Computed values

formula & space group & system & theory & result \\
\hline
Bi$_4$As$_2$Se$_3$ & No. 164 & interstitial S atom & the study of a defect (r2SCAN+rVV10, against HSE06's band edges) & energy of formation of the defect with the Fermi energy at the gap centre, in the growth limit that favours it 2.13 eV; interstitial formation energy at mid-gap (elemental reference) 1.43 eV \\
IrSbTe & P213 & interstitial H & the study of a defect (r2SCAN+rVV10, against HSE06's band edges) & energy of formation of the defect with the Fermi energy at the gap centre, in the growth limit that favours it 1.13 eV \\
RbTl2I3 & P-3m1 & Te on I's site & the study of a defect (r2SCAN, against HSE06's band edges) & energy of formation of the defect with the Fermi energy at the gap centre, in the growth limit that favours it 0.45 eV \\
silicon dicarbodiimide & No. 224 & interstitial Se atom & the study of a defect (r2SCAN, against HSE06's band edges) & energy of formation of the defect with the Fermi energy at the gap centre, in the growth limit that favours it 2.25 eV; interstitial formation energy at mid-gap (elemental reference) 2.25 eV \\